Computed values

## Ta<sub>2</sub>H [P4<sub>2</sub>/mmc, #131]
DFT-r2SCAN results
net magnetic moment: 0.00 μB per formula unit

## CsTmO<sub>2</sub> [R-3m, #166]
DFT-PBEsol results
remark: other calculations of this phase find no net moment
net magnetic moment: 2.0 μB per formula unit

## Ta6VFe5 [Cmmm]
DFT-r2SCAN results
magnetic moment: 5.07 μB/formula unit

## Cs2AgP3O9 [R3]
r²SCAN+rVV10 results
total spin moment: 0.00 μB/formula unit